DFT results

| formula | space group | theory | 400–700 nm absorption cross section per volume of a sphere in water in the small-particle limit [μm²/μm³] | 700–1350 nm absorption cross section per volume of a sphere in water in the small-particle limit [μm²/μm³] |
|---|---|---|---|---|
| In1 Mn1 Nb6 | Pm-3 | DFT-r2SCAN | 13 | 3.1 |
| Mg3Cu4Ge2 | P-62m | DFT-r2SCAN | 17 | 4.7 |
| C1 La2 Mg1 Y1 | P4/mmm | DFT-r2SCAN | 25 | 8.4 |
| TiMoZn6 | P4/mmm | DFT-r2SCAN | 14 | 6.8 |
| Hf1 Li1 S4 Sn1 | Imma | DFT-r2SCAN | 9.7 | 5.0 |
| Cu1 Nb2 Rh9 | P4/mmm | DFT-r2SCAN | 7.6 | 2.7 |
| Mg3 Sr1 Zn2 | P6/mmm | DFT-r2SCAN | 20 | 2.8 |
| Cs3 F9 Rb1 Tl2 | P-3m1 | DFT-r2SCAN | 2.4 | 5.4 |
| La4GeBiS2 | P2/m | r²SCAN+rVV10 | 13 | 7.3 |
| CuInAl | P4/nmm | DFT-r2SCAN | 8.7 | 5.2 |
| Al8 Mg3 Sr3 | Immm | DFT-r2SCAN | 11 | 4.2 |
| Ag4 Pd1 | C2/m | DFT-r2SCAN | 31 | 3.4 |
| Co1 Fe1 Sn1 Zr1 | F-43m | DFT-r2SCAN | 9.9 | 6.1 |
| Cu1 Ga2 Pd1 Sc4 | R-3m | DFT-r2SCAN | 18 | 9.9 |
| TaPdPt4 | C2/m | DFT-r2SCAN | 8.7 | 3.9 |
| Ba2CaReO6 | Fm-3m | DFT-r2SCAN | 0.27 | 0.76 |
| CaLa2Mg6 | P6/mmm | DFT-r2SCAN | 22 | 5.2 |
| Al2 Ni8 Sn1 | C2/m | DFT-r2SCAN | 23 | 4.8 |
| Cr1 Mo4 V1 | P4/mmm | DFT-r2SCAN | 9.5 | 3.7 |
| Ca1 Ga4 Pd2 Rh1 | R-3m | DFT-r2SCAN | 23 | 6.3 |
| Au2 Ca1 Si2 | P4/nmm | DFT-r2SCAN | 21 | 6.6 |
| PtSbS4 | C2/m | r²SCAN+rVV10 | 5.7 | 2.7 |
| Zr4In2CN | P-3m1 | DFT-r2SCAN | 16 | 4.7 |
| As1 La1 Ni1 Pd1 Sb1 | P4/nmm | DFT-r2SCAN | 16 | 7.7 |
| Ba1 Ni4 Sb2 | R-3m | DFT-r2SCAN | 25 | 6.6 |
| Au1 C1 Ir1 Y2 | P4/mmm | DFT-r2SCAN | 18 | 7.6 |
| Ge4 Ni2 Zr3 | C2/m | DFT-r2SCAN | 13 | 4.7 |
| Au8 Mg2 Sc1 | C2/m | DFT-r2SCAN | 18 | 3.6 |
| Ir1 Si1 Y1 | Pnma | DFT-r2SCAN | 12 | 5.5 |
| V3RhN | Pm-3m | DFT-r2SCAN | 11 | 3.6 |
| BaCu7Zn5 | Imm2 | DFT-r2SCAN | 21 | 3.0 |
| Sc2Ir4AlSi3 | P-4m2 | DFT-r2SCAN | 14 | 6.3 |